Computed values

formula  symmetry  functional  cell volume (hexagonal axes) [Å³]  number of atoms in the cell
rhombohedral Cs₂O₂₄Si₄Sr₃Te₄  R-3, #148  r2SCAN+rVV10  1590  111